At the MS-PBEl level, KErS$_2$ (R$\bar{3}$m) (remark: not the ground state) shows a unit cell volume (hexagonal axes) of 315.3 Å³ and a number of atoms in the cell of 12. At the PBE+U level, CsCr$_3$O$_8$ (P$\bar{3}$m1) shows a unit cell volume (Z = 1) of 216.7 Å³. At the r2SCAN level, Ti$_2$Ni$_2$Zn (Immm) shows a unit cell volume of 136.8 Å³ and a number of formula units Z of 2. According to PBE, Ga2PAs (P3m1) has a unit cell volume (8 atoms) of 177.9 Å³. According to PBEsol, TaNbMn$_4$ (F$\bar{4}$3m) has a unit cell volume of 305.1 Å³, a number of formula units Z of 4 and a volume per atom of 12.71 Å³. According to SevenNet-0 (machine-learned potential), BaCuCrTe$_3$ (P2$_1$/m) has a unit cell volume (12 atoms) of 345.6 Å³. According to r2SCAN, La$_2$MgPdO$_6$ (P2$_1$/c) has a unit cell volume of 247.0 Å³ and a number of formula units Z of 2. According to r2SCAN, MgMnSn (F-43m) has a unit cell volume (Z = 4) of 289.2 Å³. At the PET-MAD-S 1.6 (machine-learned potential) level, BaZnBiF (P4/nmm) shows a unit cell volume (Z = 2) of 201.3 Å³ and a volume per atom of 25.17 Å³. According to PBEsol, BaSrSb2O6 (Cm) has a unit cell volume of 293.3 Å³, a number of formula units Z of 2 and a volume per atom of 14.67 Å³. At the rev-vdW-DF2 level, GeBi$_2$Se$_2$Te$_2$ (R3m) shows a unit cell volume (hexagonal axes) of 623.5 Å³ and a number of formula units Z of 3. According to rigid-ion Morse (force field), Ba$_2$SrCaTi$_4$O$_{12}$ (I4/mmm) has a unit cell volume of 491.3 Å³, a number of formula units Z of 2 and a volume per atom of 12.28 Å³.